| crystal | symmetry | theory | result |
|---|---|---|---|
| Ag₃Hg₂In₃Te₈ | P4̄, tetragonal | r2SCAN+rVV10 | unit-cell volume 542.6 Å³; number of atoms in the cell 16; volume per atom 33.91 Å³ |
| NiMnF4 | I4/mcm | r2SCAN+U | cell volume V (Z = 4) 269.8 Å³; volume per atom 11.24 Å³ |